First-principles data

compound, space group, case, functional, remark, result
Ce2Pt2Cd, P4/mbm, -, r²SCAN, -, net magnetic moment 0.0 μB per atom
KLaS2, R-3m, "ε = +3% along [1-100], all other strain components zero", SOGGA, -, computed smallest direct gap 2.782 eV
Ac2IrBr, R-3m, -, r²SCAN+rVV10, -, colour CIELAB (L*) 60; colour CIELAB (a*) 2; colour CIELAB (b*) -2; colour CIELAB (C*) 3
NbW2B4, Immm, -, r²SCAN, -, resistivity times mean free path along worst axis 10.5 ×10⁻¹⁶ Ω m²
ordered Ba0.75Sr0.25Ag, Pm, -, r²SCAN, -, formation energy -0.3 eV per atom
rock-salt UAs, -, -, HISS, -, net magnetic moment 1.5 μB per atom
SnPb3STeSe2, Pmm2, -1% strain applied along the [100] axis, r²SCAN, without LO-TO splitting, highest zone-center phonon frequency 197 cm⁻¹
BaBi2O4, C2/m, n-type carriers, HSE06+SOC, -, highest power factor over relaxation time (300 K) 10 ×10¹⁰ W/(m K² s); highest power factor over relaxation time (600 K) 22 ×10¹⁰ W/(m K² s); highest power factor over relaxation time (900 K) 30 ×10¹⁰ W/(m K² s)
SiPF, R3m, -, r²SCAN+rVV10 shifted to the HSE06 gap, -, refractive index at 589 nm (across c) 2.56; refractive index at 589 nm (along c) 1.88
CrTaO4, P21/c, -, r²SCAN+SOC, -, "orbital moments (spins along b, Cr) -0.029 μB"
SrMnTeO6, P312, -, SCAN+rVV10, -, mean electron effective mass 1.00 electron masses
YMnGe2, Cmmm, -, r²SCAN, -, net magnetic moment 0.9 μB per atom